Sn<sub>4</sub>Rh<sub>3</sub>MnLa<sub>2</sub> (P-4m2), recoil-free γ-ray resonance absorption by tin-119 by DFT-r2SCAN => average Mössbauer isomer shift (IS) referenced to CaSnO<sub>3</sub> or SnO<sub>2</sub> 1.67 mm/s
Ca2HfZrO6 (P21/c), O vacancy, site 4e at 0.35 0.04 0.25 by r²SCAN with HSE06 band edges (remark: further charges may be stable) => zero-phonon line for hole capture in charge state +1 3.57 eV, mean energy of the phonons coupled to hole capture by a centre of charge +1 53 meV, E<sub>em</sub> (radiative h⁺ capture, initial charge +1) 2.44 eV
Mg2ZnO3 (P-3m1) by DFT-r2SCAN => bulk modulus B 175 GPa
Al<sub>4</sub>Au<sub>4</sub>Ba<sub>3</sub> (I-42m), neutral vacancy on the aluminum sublattice, 33-atom cell by DFT-r2SCAN => average outward displacement of the defect's nearest neighbors 0.203 Å, maximum host-atom displacement 0.755 Å
SrGeP<sub>2</sub>O<sub>8</sub> (C2/c), vanadium-for-strontium substitution by the study of a defect in HSE06 (with r²SCAN's lattice and size correction) => HSE06 donor ionization energy 3.95 eV, E<sub>A</sub> − E<sub>VBM</sub> of the defect (HSE06) 5.03 eV, distance of the deepest charge transition level from the closer band edge, calculated with HSE06 2.61 eV
Y4TiO4Se4 (C2/m) by DFT-r2SCAN => average Bader volume of Y 13.6 Å^3, average Bader volume of Ti 8.6 Å^3, average Bader volume of O 12.4 Å^3, average Bader volume of Se 33.9 Å^3
SrY2Mg3 (P4/mmm) by DFT-r2SCAN => bulk modulus B 34 GPa
orthorhombic perovskite LuCeO<sub>3</sub> by r²SCAN+U shifted to the HSE06 gap => direct-transition absorption onset at α = 1 × 10⁴ cm⁻¹ 4.13 eV, calculated absorption edge offset above E<sub>g</sub> 0.06 eV, direct-transition absorption onset at α = 10 × 10⁴ cm⁻¹ 6.65 eV, absorption coefficient at 589 nm from direct transitions 0.00 per μm, ideal solar cell efficiency for a 0.5 μm thick absorber with direct absorption only 0.0 %
TiHfGe (P4/nmm) by DFT-PBEsol => bulk modulus B 122 GPa
Ag6GeO4(SO4) (I41/amd) by DFT-r2SCAN => Ag 4d PDOS per atom integrated over occupied states 9.8, barycentre of the filled part of the Ag 4d band referenced to the Fermi energy -2.96 eV, Ge 4s PDOS per atom integrated over occupied states 0.5, barycentre of the filled part of the Ge 4s band referenced to the Fermi energy -8.50 eV, Ge 4p PDOS per atom integrated over occupied states 1.0, barycentre of the filled part of the Ge 4p band referenced to the Fermi energy -5.69 eV
C3H16F7N (P63) by r²SCAN+rVV10 => principal component of the electric field gradient at the carbon site 4.07 ×10²¹ V/m², (V<sub>xx</sub> − V<sub>yy</sub>)/V<sub>zz</sub> at the C site 0.02, principal component of the electric field gradient at the nitrogen site -1.96 ×10²¹ V/m², (V<sub>xx</sub> − V<sub>yy</sub>)/V<sub>zz</sub> at the N site 0.00, N quadrupolar coupling constant C<sub>Q</sub> (absolute value) 0.970 MHz, highest pure quadrupole resonance frequency of nitrogen 0.728 MHz
GaIn<sub>3</sub>Te<sub>4</sub> (I-42m) by r²SCAN+rVV10 => Te 5s PDOS per atom integrated over occupied states 1.7, barycentre of the filled part of the Te 5s band referenced to the Fermi energy -11.46 eV, Te 5p PDOS per atom integrated over occupied states 4.3, barycentre of the filled part of the Te 5p band referenced to the Fermi energy -3.03 eV